First-principles data

Ga<sub>3</sub>HoOs in #221
functional: DFT (r2SCAN)
remark: 4f moments left out
total magnetic moment per formula unit: 0.00 μB

GdSbO4 in P2/c
functional: hybrid DFT (HSE06)
remark: another spin order may be lower
total magnetic moment per formula unit: 7.00 μB

BaO<sub>12</sub>Pu<sub>3</sub>Rb<sub>2</sub> in #2
functional: r²SCAN+U
total magnetic moment per formula unit: 2.00 μB

Ag<sub>2</sub>Cu<sub>2</sub>O<sub>3</sub> in #141
functional: DFT (r2SCAN)
total magnetic moment per formula unit: 0.00 μB

Mn<sub>5</sub>Si in #123
functional: DFT (r2SCAN)
total magnetic moment per formula unit: 0.00 μB

CoTi in #221
functional: DFT (LDA)
total magnetic moment per formula unit: 0.67 μB

I<sub>4</sub>KNbO in #5
functional: r²SCAN+rVV10
total magnetic moment per formula unit: 0.00 μB

Ge<sub>5</sub>Rh<sub>3</sub>Sc<sub>2</sub> in #15
functional: DFT (r2SCAN)
total magnetic moment per formula unit: 0.00 μB